Calculated properties

With r2SCAN with the gap of HSE06, with independent particles, we obtain for YBi7Ti6O24 (space group P1) an extinction coefficient k of the film at 633 nm of 0.00 and a film RI at 633 nm of 2.40.